At the DFT-r2SCAN level, Tl2SrSe2 (space group R-3m) shows a conventional cell volume (hexagonal axes, 15 atoms) of 488.6 Å³ and a volume per atom of 32.57 Å³.

According to DFT-r2SCAN, MoCoP (space group Pnma) has a conventional cell volume of 143.4 Å³ and a number of atoms in the cell of 12.

At the PET-OMAD-S (machine-learned potential) level, Mg7Sn (space group P-6m2) shows a conventional cell volume (8 atoms) of 178.7 Å³.

According to DFT-PBEsol, Ta3Rh (space group Cmcm) has a conventional cell volume of 263.5 Å³ and a number of formula units Z of 4.

According to RPBE, Rb5Ag3 (space group P3m1) has a conventional cell volume of 456.4 Å³ and a number of formula units Z of 1.

According to PET-MAD-S 1.6 (machine-learned potential), zinc-blende MgO has a conventional cell volume (8 atoms) of 95.23 Å³.

According to SevenNet-0 (machine-learned potential), BaSr3Sb2O (space group I4mm) has a conventional cell volume of 455.5 Å³, a number of formula units Z of 2 and a volume per atom of 32.54 Å³.

At the DFT-r2SCAN level, CaMgPtSn (space group Amm2) shows a conventional cell volume of 357.8 Å³ and a number of atoms in the cell of 16.

According to DFT-r2SCAN, SrCaMgAs2 (space group Cmc21) has a conventional cell volume of 533.1 Å³ and a number of formula units Z of 4.

At the DFT-r2SCAN level, Zr2O3S (space group Pca21) shows a conventional cell volume of 303.6 Å³ and a number of formula units Z of 4.

According to rMS-RPBEl, ZrNbFe2 (space group P4/mmm) has a conventional cell volume of 60.84 Å³, a number of formula units Z of 1 and a volume per atom of 15.21 Å³.

According to DFT-r2SCAN, BaLaCuTe3 (space group Pnma) has a conventional cell volume of 815.8 Å³, a number of atoms in the cell of 24 and a volume per atom of 33.99 Å³.